Simulation summary

[DFT (LDA)] CaCs2H2Cl2 (space group P4/mmm, no. 123): unit cell volume = 194.9 Å³, number of atoms in the cell = 7, volume per atom = 27.84 Å³
[r²SCAN+U] CrMn2SbO6 (space group R3, no. 146): cell volume (hexagonal axes) = 340.5 Å³, number of atoms in the cell = 30, volume per atom = 11.35 Å³
[OFR2] AgPd3ZrHf (space group Imm2, no. 44): unit cell volume = 408.5 Å³, number of formula units Z = 4, volume per atom = 17.02 Å³
[DFT (r2SCAN)] Zn4Pt9Mg12 (space group R-3m, no. 166): cell volume V (hexagonal axes, Z = 3) = 1274 Å³, volume per atom = 16.99 Å³
[DFT (r2SCAN)] KLiZnS2 (space group I-4m2): conventional cell volume = 204.7 Å³, number of formula units Z = 2
[DFT (r2SCAN)] Ca3NF3 (space group Pm-3m): unit-cell volume = 110.0 Å³, number of atoms in the cell = 7
[DFT (LDA)] NbVLi2O6 (space group R-3, no. 148): volume of the conventional unit cell (hexagonal axes, 30 atoms) = 286.0 Å³, volume per atom = 9.533 Å³
[SCAN+rVV10] PtRu4Ti (space group F-43m, no. 216): unit cell volume (24 atoms) = 351.6 Å³